r²SCAN predicts that silver zinc antimonide (Ag14ZnSb) (space group Amm2) has a mean Ag Bader volume of 17.5 Å^3, a mean Zn Bader volume of 14.5 Å^3 and a mean Sb Bader volume of 21.8 Å^3.
HSE06 gives Mg4Hg2STe5 (space group P3m1) (pressure: 3 GPa) an average volume per atom of 24.3 Å3/atom.
r²SCAN gives titanium sulfide (Ti5S4) (space group I4/m) a heat of formation of -1.42 eV/atom.
PBEsol predicts that TiMoPtSi3 (space group Amm2) (+2.4% uniaxial strain along [001]) has a maximum distance from Pt to its first-shell neighbors of 2.363 Å and a mean transverse strain ε_trans of -0.709 %.
r²SCAN predicts that mercury plutonium fluoride (Hg2PuF8) (space group C2) has a magnetic moment per atom of 0.36 Bohr magnetons per atom.
r2SCAN+rVV10 predicts that cubic SrO(100) grown on scheelite CaWO4(001) has a separation work of 0.617 J m-2, a minimum distance across the interface d_min of 2.60 Å and a potential step due to the interface dipole of -0.394 eV.
PBEsol+DMFT gives MnCu2Ga (space group F-43m) a computed bandgap energy of 0.00 eV.
r²SCAN predicts that HfPdGa intermetallic (space group P-62c) (remark: without LO-TO splitting) has a highest phonon wavenumber at q = 0 (without LO–TO splitting) of 235 cm⁻¹.
r²SCAN predicts that tantalum vanadium carbide (Ta3V3C) (space group Fd-3m) has an unscreened Drude plasma energy of 1.78 eV, a position of the lowest plasmon resonance of 21.56 eV, a solar absorptance of an opaque sample of 40 %, a light transmittance τ_v of a 10 nm layer of 15 % and a mean imaginary part of the interband dielectric function from 800 to 2500 nm of 49.
HSE06+D3 predicts that CH4 (space group I-43m) (at 1.5 GPa) (remark: without LO-TO splitting) has a highest phonon wavenumber at q = 0 (without LO–TO splitting) of 3187 cm⁻¹.
r2SCAN+rVV10 predicts that non-crystalline Ge19Te12Se47S22 (at.%) (remark: a learned potential made the glass; this method failed its lab check; its conductivities tend to be low) has an Allen–Feldman κ at 600 K of 0.126 W m⁻¹ K⁻¹.
r²SCAN gives Ta2NbPt3 intermetallic (space group Pmma) a mean Ta Bader volume of 13.5 Å^3, a mean Nb Bader volume of 13.0 Å^3 and a mean Pt Bader volume of 19.0 Å^3.
r²SCAN predicts that potassium lithium palladium fluoride (KLi4Pd3F12) (space group Im-3) has a one-dimensional rms displacement of K atoms at 298 K of 0.105 Å, a one-dimensional rms displacement of Li atoms at 298 K of 0.123 Å, a one-dimensional rms displacement of Pd atoms at 298 K of 0.082 Å and a one-dimensional rms displacement of F atoms at 298 K of 0.106 Å.
r²SCAN predicts that ordered Na0.5Li0.5YS2 (space group Imma) has an abs(C_Q) for Li of 0.0075 MHz and a highest Li NQR frequency of 0.0037 MHz.
r2SCAN+D3(BJ) gives NaPVO4 (space group I-4) (remark: doubtful: the run may have ended in a false, metastable or unconverged electronic or spin state) a density of states within about 0.2 eV of the Fermi energy of 0.723 states/eV per atom and an electron spin polarization in an energy window around E_F of 100 %.
ensemble Monte Carlo (on r2SCAN's valleys corrected by HSE06, with an input set by hand) gives Cs2SiS3 (space group C2/m) (bands: hse06, direction: fastest, kelvin: 300, field: 100, length: 50, mass: 0.335, alpha: 0.5) (remark: with an input chosen by hand, still rising where the simulation ends) an electron v_d,max of 0.89 10⁷ cm/s.
HSE06 gives ordered Cs0.25K0.5Li0.25H (space group Cmcm) a computed bandgap energy of 4.39 eV.
r²SCAN gives magnesium iron carbide (MgFe3C) (space group R-3m) an average volume per atom of 11.9 Å3/atom.
r²SCAN predicts that calcium sulfite (CaSO3) (space group P21/c) (temp. 300 K) has a 50% thermal conductivity accumulation frequency of 72 cm⁻¹ and a 90% thermal conductivity accumulation frequency of 182 cm⁻¹.
r2SCAN+rVV10 gives C14H16N2O6Zn (space group P-1) a zz component of the N electric-field-gradient tensor in its principal axis system of -7.58 ×10²¹ V/m², a N-site field-gradient asymmetry parameter of 0.26, an abs(C_Q) for N of 3.75 MHz, a highest N NQR frequency of 3.05 MHz, a zz component of the Zn electric-field-gradient tensor in its principal axis system of -4.41 ×10²¹ V/m² and a Zn-site field-gradient asymmetry parameter of 0.46.
r²SCAN gives V2CoPt8 (space group C2/m) a bulk resistivity times mean free path along the axis where the product is largest of 19.0 ×10⁻¹⁶ Ω m² and a spin polarisation of the current of 0.0 %.
HSE06 gives SnTa2Te4 (space group P21/c) a computed E_g (direct) of 0.16 eV and a computed electronic band gap E_g with SOC included of 0.00 eV.
r²SCAN gives gadolinium tantalum oxide (GdTa3O9) (space group Pnma) an E(VB) − E(VB−1) in the spin channel of the valence-band maximum of 0.04 eV.
HSE06 gives lanthanum molybdenum oxide (La2Mo2O7) (space group I41/a) a maximum absolute site-projected moment within Mo spheres of 1.15 μ_B.
r²SCAN gives AgGa2Al2 (space group R-3m) an average volume per atom of 16.9 Å3/atom.
r2SCAN+rVV10 gives sodium bismuth scandium telluride (Na3Bi2ScTe6) (space group C2/m) an electron effective mass along b of 0.53 mₑ, an effective electron mass at 2° to the a direction of 0.63 mₑ and an electron effective mass m_e* at 2° from the (001) normal of 5.8 mₑ.
r2SCAN and HSE06 predicts that CaMnOSe (space group Cmc21) has a largest squared electromechanical coupling factor for thickness-shear vibration of 5.2 %, a largest effective transverse piezoelectric coefficient of a clamped film of 0.48 C/m2 and a maximum energy harvesting figure of merit of 2.6 GPa.
PET-OMAD-S+D3(BJ) (machine-learned potential) predicts that Al3PAsSb (space group P3m1) has a bulk modulus B_0 of 69 GPa.
MACE-MPA-0 (machine-learned potential) predicts that half-Heusler URhSb has a Hill shear modulus of 47.23 GPa, a Hill Young's modulus E_H of 126.4 GPa, an elastic modulus C11 of 197.2 GPa, an elastic modulus C12 of 96.75 GPa, an elastic modulus C44 of 45.34 GPa and a Voigt-Reuss-Hill Poisson ratio ν_VRH of 0.338.
HSE06 gives ordered TiGa0.5Al0.5 (space group Fm-3m) a heat of formation of -0.31 eV/atom.
r²SCAN gives Pt4Cu7Au intermetallic (space group P-3m1) an average volume per atom of 13.5 Å3/atom.
r²SCAN predicts that Y2AuZn7 (space group P-4m2) has a L* value of 82, an a* (CIELAB colour) of 4, a b* value of 22 and a C* (CIELAB color) of 22.